Calculated properties

- C$_{2}$H$_{11}$N$_{2}$O$_{4}$P [P2$_{1}$/c]: r²SCAN+rVV10 shifted to the HSE06 gap absorption threshold for vertical transitions at α = 1 μm⁻¹ 7.27 eV, calculated absorption onset relative to the band gap 0.43 eV, absorption threshold for vertical transitions at α = 10 μm⁻¹ 8.35 eV, α$_{dir}$(589 nm) 0.00 per μm, maximum theoretical PV efficiency for a 0.5-micrometer-thick absorber (direct absorption only) 0.0 %
- C$_{18}$H$_{18}$N$_{2}$O [P$\bar{1}$]: r²SCAN+rVV10 shifted to the HSE06 gap absorption threshold for vertical transitions at α = 1 μm⁻¹ 3.63 eV, calculated absorption onset relative to the band gap 0.26 eV, absorption threshold for vertical transitions at α = 10 μm⁻¹ 3.71 eV, α$_{dir}$(589 nm) 0.00 per μm, maximum theoretical PV efficiency for a 0.5-micrometer-thick absorber (direct absorption only) 1.0 %
- PtC10N2H8Cl4 [P-1]: r²SCAN+rVV10 shifted to the HSE06 gap absorption threshold for vertical transitions at α = 1 μm⁻¹ 3.95 eV, calculated absorption onset relative to the band gap 0.29 eV, absorption threshold for vertical transitions at α = 10 μm⁻¹ 4.06 eV, α$_{dir}$(589 nm) 0.00 per μm, maximum theoretical PV efficiency for a 0.5-micrometer-thick absorber (direct absorption only) 0.3 %
- K$_{3}$IBrCl [P2$_{1}$/m]: r²SCAN+rVV10 shifted to the HSE06 gap absorption threshold for vertical transitions at α = 1 μm⁻¹ 5.37 eV, calculated absorption onset relative to the band gap 0.23 eV, absorption threshold for vertical transitions at α = 10 μm⁻¹ 6.19 eV, α$_{dir}$(589 nm) 0.00 per μm, maximum theoretical PV efficiency for a 0.5-micrometer-thick absorber (direct absorption only) 0.0 %
- NaSn$_{2}$SbCl$_{8}$ [P2/m]: r²SCAN+rVV10 shifted to the HSE06 gap absorption threshold for vertical transitions at α = 1 μm⁻¹ 3.12 eV, calculated absorption onset relative to the band gap 0.47 eV, absorption threshold for vertical transitions at α = 10 μm⁻¹ 3.31 eV, α$_{dir}$(589 nm) 0.00 per μm, maximum theoretical PV efficiency for a 0.5-micrometer-thick absorber (direct absorption only) 2.8 %
- KBaVF$_{6}$ [P3m1]: r²SCAN+U shifted to the HSE06 gap absorption threshold for vertical transitions at α = 1 μm⁻¹ 7.13 eV, calculated absorption onset relative to the band gap 3.48 eV, absorption threshold for vertical transitions at α = 10 μm⁻¹ 7.21 eV, α$_{dir}$(589 nm) 0.00 per μm, maximum theoretical PV efficiency for a 0.5-micrometer-thick absorber (direct absorption only) 0.2 %
- C12H12Cl2CuN4O10 [P-1]: r²SCAN+rVV10 shifted to the HSE06 gap absorption threshold for vertical transitions at α = 1 μm⁻¹ 4.80 eV, calculated absorption onset relative to the band gap 0.61 eV, absorption threshold for vertical transitions at α = 10 μm⁻¹ 5.37 eV, α$_{dir}$(589 nm) 0.00 per μm, maximum theoretical PV efficiency for a 0.5-micrometer-thick absorber (direct absorption only) 0.0 %
- BaCaMgSe3 [Cmcm]: r²SCAN+rVV10 shifted to the HSE06 gap absorption threshold for vertical transitions at α = 1 μm⁻¹ 3.34 eV, calculated absorption onset relative to the band gap 0.52 eV, absorption threshold for vertical transitions at α = 10 μm⁻¹ 4.60 eV, α$_{dir}$(589 nm) 0.00 per μm, maximum theoretical PV efficiency for a 0.5-micrometer-thick absorber (direct absorption only) 2.6 %
- NaMn(SO4)2 [C2/m]: r²SCAN+U shifted to the HSE06 gap absorption threshold for vertical transitions at α = 1 μm⁻¹ 2.86 eV, calculated absorption onset relative to the band gap 0.10 eV, absorption threshold for vertical transitions at α = 10 μm⁻¹ 3.81 eV, α$_{dir}$(589 nm) 0.00 per μm, maximum theoretical PV efficiency for a 0.5-micrometer-thick absorber (direct absorption only) 4.3 %
- C$_{24}$H$_{10}$N$_{2}$Na$_{2}$O$_{18}$Zn$_{4}$ [C2/m]: r²SCAN+rVV10 shifted to the HSE06 gap absorption threshold for vertical transitions at α = 1 μm⁻¹ 4.44 eV, calculated absorption onset relative to the band gap 0.07 eV, absorption threshold for vertical transitions at α = 10 μm⁻¹ 4.76 eV, α$_{dir}$(589 nm) 0.00 per μm, maximum theoretical PV efficiency for a 0.5-micrometer-thick absorber (direct absorption only) 0.0 %
- Na$_{2}$HfBr$_{6}$ [P$\bar{3}$1m]: r²SCAN+rVV10 shifted to the HSE06 gap absorption threshold for vertical transitions at α = 1 μm⁻¹ 4.47 eV, calculated absorption onset relative to the band gap 0.06 eV, absorption threshold for vertical transitions at α = 10 μm⁻¹ 4.67 eV, α$_{dir}$(589 nm) 0.00 per μm, maximum theoretical PV efficiency for a 0.5-micrometer-thick absorber (direct absorption only) 0.0 %
- PbMgCo$_{2}$F$_{8}$ [P2/m]: r²SCAN+U shifted to the HSE06 gap absorption threshold for vertical transitions at α = 1 μm⁻¹ 5.37 eV, calculated absorption onset relative to the band gap 0.44 eV, absorption threshold for vertical transitions at α = 10 μm⁻¹ 6.26 eV, α$_{dir}$(589 nm) 0.00 per μm, maximum theoretical PV efficiency for a 0.5-micrometer-thick absorber (direct absorption only) 0.0 %